Simulation summary

Within PBEsol, CoGdGe3 in Fmm2 is found to have a volume of the unit cell of 345.2 Å³ and a number of atoms in the cell of 20.

Within r²SCAN+U, nickel tungsten oxide (NiWO4) in P2/c is found to have a unit cell volume (Z = 2) of 128.6 Å³.

Ru2Mo in C2/m was studied in r²SCAN, where its unit cell volume (Z = 4) equals 170.4 Å³.

Ni3Cu2Pt2Rh in C2/m was studied in r²SCAN+rVV10, where its cell volume V equals 196.4 Å³ and its number of atoms in the cell equals 16.

vanadium(II) oxide (VO) in I4/mmm was studied in rSCAN (remark: doubtful: the cell isn't fully relaxed), where its cell volume V (Z = 2) equals 40.05 Å³.

Within SevenNet-0 (machine-learned potential), Zn2ScAl3O8 in R-3m is found to have a unit-cell volume (hexagonal axes) of 434.2 Å³ and a number of formula units Z of 3.

Within r²SCAN, K3Ge(OH)S3·H2O in P-1 is found to have a unit cell volume of 464.4 Å³ and a number of formula units Z of 2.

SrCa4P3O12F in P63 was studied in r²SCAN, where its volume of the unit cell (Z = 2) equals 534.7 Å³ and its volume per atom equals 12.73 Å³.